Computed values

SOGGA predicts that substitutional tin on the copper site (Sn_{Cu}) (site 2 of 2) in famatinite Cu3SbS4 (1 of 12 replaced) has a D(E) averaged from about 0.4 eV below to about 0.4 eV above EF of 0.397 states/eV per atom. r²SCAN+D3(BJ)-ATM gives NbWZr2S8 (space group P3m1, #156) (P = 1 GPa) a D(E) averaged from about 0.4 eV below to about 0.4 eV above EF of 0.320 states/eV per atom. SCAN predicts that BaSrGa6Al2 (space group P4mm, #99) (superlattice period 1 + 1) has a D(E) averaged from about 0.4 eV below to about 0.4 eV above EF of 0.268 states/eV per atom. SG4 gives Br substituting for S in HfZrCS (space group P-3m1) (1 in 8) a D(E) averaged from about 0.4 eV below to about 0.4 eV above EF of 0.257 states/eV per atom. r2SCAN predicts that substitutional manganese on the copper site (Mn_{Cu}) in IrCuAl6 (space group P4/mmm, #123) (1 of 4 replaced) has a D(E) averaged from about 0.4 eV below to about 0.4 eV above EF of 0.367 states/eV per atom, a spin polarization near the Fermi level of 3.40 % and a maximum site-projected spin moment of 3.118 μ_B. r²SCAN+rVV10 gives the neutral strontium vacancy (V_{Sr}) (16-fold site) in Sr3Zn2Al7 (space group C2/m, #12) (periodic cell with 36 atoms) a D(E) averaged from about 0.4 eV below to about 0.4 eV above EF of 0.353 states/eV per atom. HSE06 predicts that Nb2MoAl (space group Fm-3m, #225) has a D(E) averaged from about 0.4 eV below to about 0.4 eV above EF of 0.742 states/eV per atom. r2SCAN predicts that BaCoBi2 (space group Cmcm, #63) (alternating spin-up and spin-down (001) planes) has a D(E) averaged from about 0.4 eV below to about 0.4 eV above EF of 0.447 states/eV per atom, a maximum site-projected spin moment of 1.678 μ_B and an energy relative to the ferromagnetically initialized state of -49.57 meV per Co atom. rev-vdW-DF2 gives Hf3Ti2Se7Te3 (space group P3m1, #156) a D(E) averaged from about 0.4 eV below to about 0.4 eV above EF of 0.351 states/eV per atom. WC gives Co5Ni2Ga (space group Amm2, #38) a D(E) averaged from about 0.4 eV below to about 0.4 eV above EF of 1.052 states/eV per atom, a spin polarization near the Fermi level of -57.48 % and a maximum site-projected spin moment of 1.665 μ_B. HSE06 gives Ta4ScV7 (space group C2221, #20) (dopant pair: middle) (remark: doubtful: the average over energy may be far from the value at the Fermi level itself, and can even change the other way) a D(E) averaged from about 0.4 eV below to about 0.4 eV above EF of 0.786 states/eV per atom. WC predicts that Zr2CrZn3 (space group R-3m, #166) has a D(E) averaged from about 0.4 eV below to about 0.4 eV above EF of 0.939 states/eV per atom and a maximum site-projected spin moment of 2.311 μ_B. AM05 gives substitutional cadmium on the aluminum site (Cd_{Al}) (site 7 of 7) in Cu5Al11 (space group P4mm, #99) (9.09% Cd doping) a D(E) averaged from about 0.4 eV below to about 0.4 eV above EF of 0.342 states/eV per atom. r2SCAN predicts that substitutional hafnium on the zirconium site (Hf_{Zr}) (next to 4 Sc and 8 Zr) in Sc4Zr5 (space group I4/mmm, #139) (1 of 15 replaced) has a D(E) averaged from about 0.4 eV below to about 0.4 eV above EF of 1.329 states/eV per atom. MS-B86bl gives Au6Cu3Ga2 (space group P-1, #2) a D(E) averaged from about 0.4 eV below to about 0.4 eV above EF of 0.291 states/eV per atom. HSE06 gives ZrMoN2 (space group R-3, #148) a D(E) averaged from about 0.4 eV below to about 0.4 eV above EF of 0.227 states/eV per atom. r²SCAN+SOC gives substitutional indium on the gallium site (In_{Ga}) in Ti3MoGa2 (space group P4/mmm, #123) (1 of 8 replaced) a D(E) averaged from about 0.4 eV below to about 0.4 eV above EF of 0.645 states/eV per atom. PBEsol gives substitutional rhodium on the chromium site (Rh_{Cr}) in L12 CrPt3 (space group Pm-3m, #221) (1 of 8 replaced) (remark: doubtful) a D(E) averaged from about 0.4 eV below to about 0.4 eV above EF of 1.173 states/eV per atom, a spin polarization near the Fermi level of 45.88 %, a total spin magnetic moment of the cell of 16.36 μ_B and a maximum site-projected spin moment of 2.683 μ_B. r2SCAN gives Y6AlGaSe4 (space group C2/m, #12) a D(E) averaged from about 0.4 eV below to about 0.4 eV above EF of 0.243 states/eV per atom. PBEsol predicts that Hf substituting for Nb in NbVSb4 (space group Cm) (1 in 6) has a D(E) averaged from about 0.4 eV below to about 0.4 eV above EF of 0.381 states/eV per atom. MS-B86bl predicts that the neutral nickel vacancy (V_{Ni}) in PtNiSb4 (space group P2/m, #10) (periodic cell with 24 atoms) has a D(E) averaged from about 0.4 eV below to about 0.4 eV above EF of 0.416 states/eV per atom. HSE06 gives P substituting for Se (site 3 of 3) in La6GeSe5 (space group C2/m) (1 in 15) a D(E) averaged from about 0.4 eV below to about 0.4 eV above EF of 0.362 states/eV per atom. HISS predicts that ZrPd2 (space group Fmmm) has a D(E) averaged from about 0.4 eV below to about 0.4 eV above EF of 0.399 states/eV per atom. N12 predicts that Ti substituting for Ga in Heusler Co2MnGa (space group Fm-3m) (1 in 8) has a D(E) averaged from about 0.4 eV below to about 0.4 eV above EF of 0.611 states/eV per atom, a spin polarization near the Fermi level of 63.06 %, a total spin magnetic moment of the cell of 33.06 μ_B and a maximum site-projected spin moment of 2.726 μ_B.